compound	method	shortest distance across [Å]
tetragonal BaTiO$_3$(100) on a Cu$_2$O(110) substrate	r2SCAN+rVV10	1.86